{"compound": "Cu₅O₄F", "space_group": "P1̄, no. 2", "method": "r2SCAN meta-GGA", "D_calc [g/cm³]": 6.06, "energy above the lowest-energy combination of other phases [meV per atom]": 57, "crystal binding energy relative to isolated atoms [eV per atom]": 4.01}
{"compound": "Lu3Sc3TaO12", "space_group": "R3", "method": "r2SCAN meta-GGA", "D_calc [g/cm³]": 7.494, "nearest-neighbor distance averaged over all atoms [Å]": 2.053, "a-axis length [Å]": 9.431, "cell parameter along the c axis [Å]": 8.912, "average distance from Sc to its 6 nearest neighbors [Å]": 2.152, "average distance from Lu to its 6 nearest neighbors [Å]": 2.215}
{"compound": "Sn₄Nb₆Hf₄MgC₈", "space_group": "P2/m, no. 10", "method": "r2SCAN meta-GGA", "D_calc [g/cm³]": 8.70, "energy above the lowest-energy combination of other phases [meV per atom]": 14, "crystal binding energy relative to isolated atoms [eV per atom]": 6.75}
{"compound": "U₂K₃Se₆", "space_group": "R3̄c, no. 167", "method": "r²SCAN+rVV10", "D_calc [g/cm³]": 5.18, "energy above the lowest-energy combination of other phases [meV per atom]": 21, "crystal binding energy relative to isolated atoms [eV per atom]": 4.34}
{"compound": "SnTi₃O₈", "space_group": "Immm, no. 71", "method": "r2SCAN meta-GGA", "D_calc [g/cm³]": 4.98, "energy above the lowest-energy combination of other phases [meV per atom]": 37, "crystal binding energy relative to isolated atoms [eV per atom]": 6.26}
{"compound": "non-crystalline SiO₂–Y₂O₃–MgO–TiO₂ (51.7 mol% SiO₂, 14.9 mol% Y₂O₃, 23 mol% MgO, 10.3 mol% TiO₂)", "method": "a learned potential", "mass density ρm [g/cm³]": 3.399, "atom density [atoms/nm³]": 76.285, "cation coordination number (average)": 4.988}
{"compound": "Ge₂N", "space_group": "P1̄, no. 2", "method": "r2SCAN meta-GGA", "D_calc [g/cm³]": 5.14, "energy above the lowest-energy combination of other phases [meV per atom]": 91}
{"compound": "Cs₃TlPb₂C₂O₆AtF₃", "space_group": "P6̄m2, no. 187", "method": "r2SCAN meta-GGA", "D_calc [g/cm³]": 5.80, "energy above the lowest-energy combination of other phases [meV per atom]": 23}
{"compound": "AlScK₂F₄Cl₄", "space_group": "I4/mmm, no. 139", "method": "HSE06 hybrid DFT", "D_calc [g/cm³]": 2.487, "nearest-neighbor distance averaged over all atoms [Å]": 2.261, "a-axis length [Å]": 5.455, "cell parameter along the c axis [Å]": 16.51, "K-site bond length averaged over the 8 nearest neighbours [Å]": 3.226}
{"compound": "NbTi", "space_group": "Pm3̄m, no. 221", "method": "r2SCAN meta-GGA", "D_calc [g/cm³]": 6.60, "crystal binding energy relative to isolated atoms [eV per atom]": 5.47, "electronic DOS g(EF) [per eV per atom]": 1.33}
{"compound": "Sr4OS3", "space_group": "Pmn21", "method": "r2SCAN meta-GGA", "D_calc [g/cm³]": 3.18, "energy above the lowest-energy combination of other phases [meV per atom]": 200, "crystal binding energy relative to isolated atoms [eV per atom]": 4.74}
{"compound": "Ga₄Zn₂Ir₂Co₃", "space_group": "P3̄m1, no. 164", "method": "DFT (PBEsol)", "D_calc [g/cm³]": 11.00, "energy above the lowest-energy combination of other phases [meV per atom]": 85, "electronic DOS g(EF) [per eV per atom]": 0.63}
{"compound": "non-crystalline Sb₄₇Te₄₀Ga₁₃", "method": "r²SCAN+rVV10", "remark": "a learned potential made the glass", "material density [g/cm³]": 5.837, "E [GPa]": 26.496, "average coordination number": 2.992, "avg. bond length [Å]": 2.822, "energy of formation [eV per atom]": -0.039}
{"compound": "Cd₃Au₂Ba", "space_group": "C2/m, no. 12", "method": "r2SCAN meta-GGA", "D_calc [g/cm³]": 9.36, "energy above the lowest-energy combination of other phases [meV per atom]": 39, "crystal binding energy relative to isolated atoms [eV per atom]": 2.47, "electronic DOS g(EF) [per eV per atom]": 0.38}
{"compound": "Co₆HoGe₆", "space_group": "P6/mmm, no. 191", "method": "r2SCAN meta-GGA", "D_calc [g/cm³]": 9.19}
{"compound": "AlIn₅Nb", "space_group": "P2/m, no. 10", "method": "r2SCAN meta-GGA", "D_calc [g/cm³]": 7.03, "crystal binding energy relative to isolated atoms [eV per atom]": 3.23, "electronic DOS g(EF) [per eV per atom]": 0.37}